Computed values

According to r²SCAN+U, Li4Co2OF7 (Pc) has a μ_0M_s of 0.081 T.